DFT results

compound & symmetry & theory & remark & result \\
\hline
V4CP2N & No. 164 & DFT-r2SCAN & - & V/N 11 A^3/atom \\
Ba2MnNbS6 & R-3m & DFT-r2SCAN & - & density of electronic states at ε_F 0.20 per eV per atom \\
TaMgLaSrO6 & No. 216 & r2SCAN shifted to the HSE06 gap & - & long-wavelength index of refraction 2.02; ε_∞ 4.08; refractive index at 589 nm 2.06; V-number 37; direct absorption onset at α = 1 μm⁻¹ 5.38 eV; theoretical absorption onset energy minus bandgap 0.16 eV \\
monoclinic Ag2CO3 & - & r2SCAN + spin-orbit coupling & The undoped crystal's own electrons and holes change the coefficient by 10 μV/K or more up to 10¹⁸ per cm³ at 600 K and up to 10¹⁹ at 900 K, and the second set's often at heavier doping and lower temperature too. Those values hang on the gap, and on giving electrons and holes the same relaxation time. r2SCAN usually makes a gap too narrow. HSE06 gives these bands a gap of 1.87 eV & relaxation-time-normalized electrical conductivity of the undoped crystal at 600 K 0.0035 ×10¹⁸ per Ω m s; relaxation-time-normalized electrical conductivity of the undoped crystal at 900 K 0.085 ×10¹⁸ per Ω m s \\